Calculated properties

| crystal | space group | functional | remark | result |
|---|---|---|---|---|
| calcite-type LuBO3 | - | DFT-LDA | - | cell volume V (hexagonal axes) 326.4 Å³; number of formula units Z 6; volume per atom 10.88 Å³ |
| Sr3TeO6 | #148 | DFT (r2SCAN) | - | cell volume V (hexagonal axes, 60 atoms) 971.4 Å³; volume per atom 16.19 Å³ |
| Ga5N2AsSb2 | #8 | hybrid DFT (HSE06) | - | cell volume (20 atoms) 387.2 Å³; volume per atom 19.36 Å³ |
| Ba2CaWO6 | #87 | r²SCAN+U | - | unit cell volume (20 atoms) 297.0 Å³ |
| Nb3Ru6InGa2 | #71 | DFT (r2SCAN) | - | cell volume V (24 atoms) 361.0 Å³ |
| LiReO4 | #142 | DFT (r2SCAN) | - | unit-cell volume (96 atoms) 1351 Å³; volume per atom 14.07 Å³ |
| pyrite-type CuSe2 | - | DFT (r2SCAN) | - | conventional cell volume (12 atoms) 230.6 Å³ |
| Os2B3 | P63/mmc | DFT (PBEsol) | - | cell volume V 95.14 Å³; number of formula units Z 2 |
| SnCd3S4 | #121 | PET-OMAD-S (machine-learned potential) | - | unit-cell volume (Z = 2) 426.7 Å³; volume per atom 26.67 Å³ |
| bcc Fe | #229 | DFT-LDA | - | conventional cell volume 20.87 Å³; number of atoms in the cell 2 |
| Na4OBr2 | #139 | DFT (PBE) | - | unit-cell volume (Z = 2) 315.7 Å³ |
| Rh4NiCu | #156 | TM | - | conventional cell volume 78.16 Å³; number of formula units Z 1 |
| HfNb2O4 | #141 | r²SCAN+D3(BJ) | doubtful: this method may have relaxed the cell to another structure than the given one | unit cell volume (Z = 4) 308.6 Å³ |
| CsRbAuBr | #160 | r²SCAN+rVV10 | - | volume of the unit cell (hexagonal axes) 518.2 Å³; number of atoms in the cell 12 |
| Zr2SnGeO8 | #35 | MACE-MPA-0 (machine-learned potential) | - | volume of the unit cell 293.3 Å³; number of formula units Z 2 |
| TaNbP2 | #12 | DFT (PBE) | - | unit-cell volume 265.7 Å³; number of formula units Z 4 |
| MgNi2Cu | #139 | DFT (r2SCAN) | - | cell volume V (8 atoms) 96.32 Å³ |
| Sn2Si5C | #156 | MACE-MPA-0 (machine-learned potential) | - | cell volume (8 atoms) 166.7 Å³; volume per atom 20.84 Å³ |
| ZnRh2SnO6 | #12 | r²SCAN+rVV10 | - | cell volume V 911.2 Å³; number of formula units Z 8 |
| hexagonal VB2 | - | DFT (r2SCAN) | - | cell volume (Z = 1) 23.26 Å³ |
| Pt2PdMn3 | P3m1 | hybrid DFT (HSE06) | not the ground state | unit-cell volume (6 atoms) 95.59 Å³ |
| Sc6Si10O29 | #2 | DFT (r2SCAN) | - | cell volume (Z = 1) 516.6 Å³ |
| Au3SnSb2 | Fmmm | DFT (r2SCAN) | - | unit cell volume (24 atoms) 557.2 Å³ |
| SeO2 | #26 | HSE06+D3 | - | unit cell volume 178.2 Å³; number of formula units Z 4 |